DFT results

compound  symmetry  system  theory  remark  O–host binding energy for a single guest atom [eV]  relaxation volume Ω_rel of an interstitial oxygen atom [Å3]
B82-Zr2Al  No. 194  O interstitial  r2SCAN  in a cell of 18 atoms  4.55  3.0